Computed values

When Au5Sn (R32) (-3% biaxial strain in the (0001) plane) is calculated with r2SCAN+rVV10, the calculated energy band gap is 0.00 eV. Experiment gives unstrained Au5Sn (R32) a band gap of 0 eV (a metal, no gap).